DFT results

Within r2SCAN+rVV10, a (010)-oriented surface of SnGeS$_3$ (No. 14) (top layer S, then Sn, from the bulk band edges) is found to have a surface ionization energy of 5.67 eV.
A sheet of Sb2Te3 was studied in WC, where its ionization potential equals 4.89 eV.
A (100)-oriented surface of NaHgPS$_4$ (No. 82) (15.9 Å slab) was studied in DFT (PBEsol) (remark: doubtful: the cells may differ in a second way, such as a distortion that only some of them made, so their differences needn't come from the stated change), where its surface ionization energy equals 5.54 eV.
Within DFT (r2SCAN), the (100) surface of GaVO4 (C2/m) (ending in O over V, from the bulk band edges) is found to have a surface ionization energy of 9.32 eV.
A (100)-oriented surface of calcium scandium oxide (CaSc$_2$O$_4$) (No. 64) was studied in DFT (r2SCAN), where its surface ionization energy equals 6.04 eV.
The (110) surface of KBi2CuS4 (Cmc21) (ending in S over Bi, from the bulk band edges) was studied in hybrid DFT (HSE06), where its surface ionization energy equals 4.94 eV.
Within DFT (r2SCAN), a (110)-oriented surface of ordered inverse spinel dimagnesium titanate is found to have a surface ionization energy of 6.24 eV.
Within r2SCAN+D3(BJ), a (010)-oriented surface of double perovskite Ca$_2$AlNbO$_6$ (8.1 Å slab) is found to have a surface ionization energy of 6.13 eV.
Within rMS-RPBEl, a (001)-oriented surface of α-silver vanadium trioxide (10.6 Å slab) is found to have a surface ionization energy of 6.65 eV.
Within hybrid DFT (HSE06), a (100)-oriented surface of CaAg$_2$ZrF$_8$ (No. 82) (top layer F, then F and 2 F, from the bulk band edges) is found to have a surface ionization energy of 7.38 eV.
Within DFT (r2SCAN), a (001)-oriented surface of Lu$_6$Ge$_4$O$_{17}$ (No. 13) (top layer Lu, then O and O, from the bulk band edges) is found to have a surface ionization energy of 5.53 eV.
Within hybrid DFT (HSE06), a (01$\bar{1}$2)-oriented surface of Ba$_2$LaFe$_3$O$_9$ (No. 164) (top layer a half-occupied layer of O, then BaFeO and 2 O, from the bulk band edges) is found to have a surface ionization energy of 5.94 eV.